Simulation summary

SrAuSn3 (space group Cmmm) by r²SCAN -> resistivity times mean free path along worst axis 54.9 ×10⁻¹⁶ Ω m²
CuGa2LaSi (space group Imm2) by r²SCAN -> resistivity times mean free path along worst axis 36.2 ×10⁻¹⁶ Ω m²
Bi2Mg5 (space group C2/c) by r2SCAN+rVV10 -> resistivity times mean free path along worst axis 39.8 ×10⁻¹⁶ Ω m²
Pd6Pt2Sb (space group Immm) by r²SCAN -> resistivity times mean free path along worst axis 13.9 ×10⁻¹⁶ Ω m²
GeRh3Sr2 (space group R-3m) by r²SCAN -> resistivity times mean free path along worst axis 18.7 ×10⁻¹⁶ Ω m²
4Ha-NbSe2 by r2SCAN+rVV10 -> resistivity times mean free path along worst axis 202 ×10⁻¹⁶ Ω m², spin polarisation of current 2 %
Pd7Si2Sn (space group I4/mmm) by r²SCAN -> resistivity times mean free path along worst axis 14.7 ×10⁻¹⁶ Ω m²
Y2Ni2Pt5Al (space group P4/mbm) by r²SCAN -> resistivity times mean free path along worst axis 21.4 ×10⁻¹⁶ Ω m², spin polarisation of current 3 %
Nb2Se3 (space group P21/m) by r2SCAN+rVV10 -> resistivity times mean free path along worst axis 131 ×10⁻¹⁶ Ω m², spin polarisation of current -4 %
Au4HfPd2 (space group C2/m) by r²SCAN -> resistivity times mean free path along worst axis 47.0 ×10⁻¹⁶ Ω m²
Ag4AuMg5 (space group P4/mmm) by r²SCAN -> resistivity times mean free path along worst axis 11.0 ×10⁻¹⁶ Ω m²
Ir2La7Te2 (space group Imm2) by r²SCAN -> resistivity times mean free path along worst axis 112 ×10⁻¹⁶ Ω m², spin polarisation of current 30 %